DFT-PBEsol gives BaSr2Ga3Sn3H3 (R3, No. 146) a volume of the unit cell (hexagonal axes) of 788.9 Å³ and a number of atoms in the cell of 36.
DFT-r2SCAN predicts that NiAlGe2 (Pnma) has a volume of the unit cell (16 atoms) of 251.4 Å³ and a volume per atom of 15.71 Å³.
HSE06+D3 predicts that As15Te2S16Br15 (P1) has a volume of the unit cell (Z = 1) of 1172 Å³.
DFT-r2SCAN gives Au2PdSn (Pmmn, No. 59) a volume of the unit cell (Z = 2) of 142.4 Å³.
DFT-r2SCAN predicts that SnGeC2 (Cmmm) has a volume of the unit cell (16 atoms) of 233.6 Å³.
DFT-r2SCAN gives MoBeB (P-6m2, No. 187) a volume of the unit cell of 27.81 Å³ and a number of atoms in the cell of 3.
DFT-r2SCAN predicts that Ca3As2O6 (P21/c) has a volume of the unit cell of 686.8 Å³ and a number of atoms in the cell of 44.
DFT-PBEsol gives Zr5Ni2Rh (P-4m2, No. 115) a volume of the unit cell (8 atoms) of 140.5 Å³ and a volume per atom of 17.56 Å³.